First-principles data

MgCuAl [Imma, orthorhombic] | DFT-r2SCAN | compression modulus 92 GPa